Computed values

[AM05] FeBr2 (space group P4_2/mnm) (remark: not the ground state): net magnetic moment = 4.00 μB/formula unit
[r²SCAN] ZnPb2F6 (space group P2_1/c): net magnetic moment = 0.00 μB/formula unit
[HSE06] WTi2Al3La4Ba2O18 (space group P-3): net magnetic moment = 3.0 μB/formula unit
[r²SCAN] VFeTl2S4 (space group P4_222): net magnetic moment = 0.00 μB/formula unit
[r²SCAN] SnNi3Ca2 (space group P6_3/mmc): net magnetic moment = 0.00 μB/formula unit
[PBE+U] Ni2K2Rb4O5 (space group P4_2/mnm): net magnetic moment = 0.00 μB/formula unit
[r²SCAN] Fe2PtRe (space group C2/m) (remark: not the ground state; doubtful): net magnetic moment = 3.63 μB/formula unit
[LDA] VNbRb2O2I8 (space group P-1) (remark: another spin order may be lower): net magnetic moment = 0.54 μB/formula unit
[LDA] NiPtCoFe (space group Pmmm): net magnetic moment = 5.54 μB/formula unit
[HISS] C4H12Br2CuN20 (space group P4nc) (remark: another spin order may be lower): net magnetic moment = 1.00 μB/formula unit
[r²SCAN] Sn2InLa9 (space group P4/mmm): net magnetic moment = 2.17 μB/formula unit
[HSE06+D3] CaMgAsI (space group R-3m): net magnetic moment = 0.00 μB/formula unit
[r²SCAN] Zn3TiHf4 (space group P4/mmm): net magnetic moment = 0.00 μB/formula unit
[r2SCAN+U] Mo3Zn2O8 (space group P3m1): net magnetic moment = 0.00 μB/formula unit
[rev-vdW-DF2] AcSbTe (space group Cmce): net magnetic moment = 0.00 μB/formula unit
[HSE06] In3GdYb2 (space group P-3m1) (remark: another spin order may be lower): net magnetic moment = 7.25 μB/formula unit